compound; symmetry; case; functional; result
SrGa2Sb2O7; R32; p-type transport; r2SCAN + SOC; "highest power factor over relaxation time (300 K) 18 ×10¹⁰ W/(m K² s); highest power factor over relaxation time (600 K) 27 ×10¹⁰ W/(m K² s); highest power factor over relaxation time (900 K) 28 ×10¹⁰ W/(m K² s)"
HgCdTeSe; R3m; conduction electrons; HSE06 + SOC; "highest power factor over relaxation time (with a coefficient of at least 100 microvolt per K, 600 K) 2.0 ×10¹⁰ W/(m K² s); highest power factor over relaxation time (with a coefficient of at least 100 microvolt per K, 900 K) 4.1 ×10¹⁰ W/(m K² s)"
TaPt2; I4/mmm; -; RPA@r2SCAN; formation energy -0.80 eV/atom
Nb5Rh6Ga; Immm; -; r2SCAN; "interband ε2 (0.5 eV) 67; interband ε2 (0.75 eV) 63; interband ε2 (1 eV) 60; interband ε2 (1.25 eV) 54; interband ε2 (1.5 eV) 44; interband ε2 (2 eV) 29"